With r2SCAN meta-GGA, we obtain for BaZnW2Te6 [P-1] an atomic volume of 32.7 A^3/atom.
With r2SCAN meta-GGA, we obtain for Nb2Co2AlBi [I-42d] a Nb phonon band center of 187 1/cm, a Co phonon band center of 230 1/cm, an Al phonon band center of 303 1/cm and a Bi phonon band center of 123 1/cm.
With rVV10, we obtain for TiVS4 [P2/m] an average of the 6 shortest interatomic distances from the Ti site of 2.430 angstrom.
Calculations on Zn2(O2)F4 [C2/m] with r2SCAN+rVV10 yield a m_h* (∥ a) of 4.2 mₑ and a hole effective mass along the b axis of 12 mₑ.
Calculations on a defect pair of N substituting for O and La substituting for Zr in monoclinic zirconium oxide [P21/c] with HSE06 hybrid DFT (remark: the host may rearrange around La_Zr–N_O(+5); La_Zr–N_O(+5) may not be converged; the host may rearrange around La_Zr–N_O(+4)) yield an ε(4+/5+) − E_v of 0.82 eV and an E_c − ε(4+/5+) of 4.39 eV.
With r2SCAN+rVV10, we obtain for Sr6Sb2ON [Fm-3m] (remark: metallic, and in good metals electrons carry most of the heat) a Pugh's ratio B/G of 1.41, a compressional wave velocity of 4.53 km s⁻¹, a shear wave velocity of 2.74 km s⁻¹, an average acoustic velocity of 3.02 km s⁻¹, a T_D of 301 K and a minimum lattice thermal conductivity of 0.62 W m⁻¹ K⁻¹.
Calculations on BaPd4F12 [Im-3m] with r2SCAN meta-GGA yield a barium 5d density of states at the Fermi energy per eV per barium atom of 0.003, a palladium 4d density of states at the Fermi energy per eV per palladium atom of 0.37 and a fluorine 2p density of states at the Fermi energy per eV per fluorine atom of 0.066.
Calculations on ordered CaMg0.5Zn1.5Si2 [P-4m2] with r2SCAN meta-GGA yield a main component V_zz of the EFG tensor at Ca of 1.17 ×10²¹ V/m², an EFG asymmetry parameter η at the Ca site of 0.43, an abs(C_Q) for Ca of 1.15 MHz, a highest zero-field quadrupole resonance frequency of the Ca nuclei of 0.242 MHz, a main component V_zz of the EFG tensor at Mg of -0.89 ×10²¹ V/m² and an EFG asymmetry parameter η at the Mg site of 0.00.
Calculations on Ag6Co [R-3] with DFT (PBEsol) yield a net magnetization of 0.24 Bohr magnetons per atom.
Calculations on Sn2MoSiO6 [R3] with LAK yield a net magnetization of 0.20 Bohr magnetons per atom.
Calculations on MoMn2GeN [P4/mmm] with r2SCAN meta-GGA yield an imaginary part of the interband dielectric function at 0.5 eV of 62, an imaginary part of the interband dielectric function at 0.75 eV of 38, an imaginary part of the interband dielectric function at 1 eV of 36, an imaginary part of the interband dielectric function at 1.25 eV of 29, an imaginary part of the interband dielectric function at 1.5 eV of 27 and an imaginary part of the interband dielectric function at 2 eV of 20.
Calculations on Cu on Si's site in amorphous Si3N4 with HSE06 hybrid DFT (remark: this method missed its lab check in oxides; a learned potential made the glass) yield a σ[ε_vert(-1→-2) − E_VBM] over sites of 0.29 eV, a σ[ε_vert(-2→-3) − E_VBM] over sites of 0.37 eV and a σ[ε_vert(-3→-2) − E_VBM] over sites of 0.53 eV.
Calculations on Rb2Co2PaO6 [Cm] with r2SCAN+U yield a magnetization of 0.060 T.
With r2SCAN+rVV10, we obtain for (C10H10N2I)(PF6) [C2/m] an effective mass of electrons of 3.50 mₑ.
Calculations on hole transport in Sr2CrO5 [C2/m] with r2SCAN + spin-orbit coupling (remark: The undoped crystal's own electrons and holes change the coefficient by 10 μV/K or more up to 10¹⁹ per cm³ at 900 K, and the second set's often at heavier doping and lower temperature too. Those values hang on the gap, and on giving electrons and holes the same relaxation time. r2SCAN usually makes a gap too narrow. HSE06 gives these bands a gap of 2.13 eV) yield a thermopower at 900 K for a doping level of 1e+18 cm⁻³ of 552 μV/K, a thermopower at 900 K for a doping level of 1e+19 cm⁻³ of 555 μV/K, a thermopower at 900 K for a doping level of 1e+20 cm⁻³ of 371 μV/K and a thermopower at 900 K for a doping level of 1e+21 cm⁻³ of 166 μV/K.
Calculations on CaPd(PO4)2 [P-3] with r2SCAN meta-GGA yield a formation energy from the elements of -2.09 eV per atom.